ZnO, interstitial Ge diffusion, q=+2; HSE06 (remark: In r2SCAN a form with the displaced host atom further from the guest, or the host further rearranged, lies up to 0.3 eV below the lowest compact form); migration barrier (within the (0 0 1) plane): 0.72 eV
calcite-type GaBO3; HSE06; theoretical least direct gap: 6.26 eV; theoretical band gap with spin-orbit coupling: 6.26 eV
fibrous red phosphorus (P), Se_{P} center, 2i, frac. coords. 0.29 0.37 0.33, growth conditions minimizing the defect's E_form; r2SCAN+rVV10 with HSE06 band edges; formation energy with Fermi level at valence band top (charge +1): -0.24 eV; formation energy with Fermi level at valence band top (charge 0): 0.81 eV; formation energy with Fermi level at valence band top (charge -1): 2.63 eV
trigonal Ag2CrS2F in No. 164; HSE06; theoretical band gap: 1.58 eV
4H-SiC in P63mc, Cl on C's site next to Ga on Si's site; HSE06; transition level above valence band (-1/-2): 3.10 eV; transition level below conduction band (-1/-2): 0.04 eV
monoclinic Sc2PSb in No. 12; MACE-MPA-0 (machine-learned potential); highest zone-centre vibration of the computed cell: 307.9 cm⁻¹
aragonite-type EuCO3; r2SCAN; net magnetic moment: 1.40 μB per atom
monoclinic Ba6Ge2NF in No. 14; r2SCAN + SOC (remark: The undoped crystal's own electrons and holes change the coefficient by 10 μV/K or more up to 10¹⁸ per cm³ at 600 K and up to 10¹⁹ at 900 K, and the second set's often at heavier doping and lower temperature too. Those values hang on the gap, and on giving electrons and holes the same relaxation time. r2SCAN usually makes a gap too narrow. HSE06 gives these bands a gap of 0.78 eV); undoped Seebeck coefficient with scattering by density of states (300 K): -852 μV/K; undoped Seebeck coefficient with scattering by density of states (600 K): -438 μV/K; undoped Seebeck coefficient with scattering by density of states (900 K): -283 μV/K